VSiO3 (C2/c), (010) surface, ending in VO2 over VSi2O2 by r2SCAN+U => local moment on the vanadium atoms nearest the surface 2.25 μ_B
VH2 (I4/mmm, tetragonal), (110)-oriented surface, half a layer of V termination above 2 H by DFT-r2SCAN => local moment on the vanadium atoms nearest the surface 1.46 μ_B
clinopyroxene CoGeO3, (010)-oriented surface, 2 O termination above Co by r2SCAN+U => local moment on the cobalt atoms nearest the surface 2.50 μ_B
NaYbS2 (R-3m, rhombohedral), (10-11)-oriented surface, half a layer of Na termination above S by DFT-r2SCAN => local moment on the ytterbium atoms nearest the surface 0.73 μ_B
Gd6MoO12 (R-3, rhombohedral), (11-20)-oriented surface, Gd termination above O by DFT-r2SCAN => local moment on the gadolinium atoms nearest the surface 6.74 μ_B
ZrMn6GaSn5 (P-6m2, hexagonal), (0001)-oriented surface, half a layer of Sn termination above Sn by DFT-r2SCAN => local moment on the manganese atoms nearest the surface 3.78 μ_B
CaCo2As2 (I4/mmm, tetragonal), (101)-oriented surface, As termination above Co by DFT-r2SCAN => local moment on the cobalt atoms nearest the surface 1.43 μ_B
BaLa4Cu4FeO13 (P4/m, tetragonal), (110)-oriented surface, half a layer of BaFeO termination above O by DFT-r2SCAN => local moment on the iron atoms nearest the surface 2.22 μ_B